{"compound": "Cu8AgAu", "space_group": "P2/m", "system": "on the lattice of Pt8AgAu", "method": "r2SCAN", "density of states within about 0.2 eV of the Fermi level [states/eV per atom]": 0.294}
{"compound": "GaSc", "space_group": "Pnma", "system": "in the ScSi lattice", "method": "vdW-DF-cx", "density of states within about 0.2 eV of the Fermi level [states/eV per atom]": 0.766}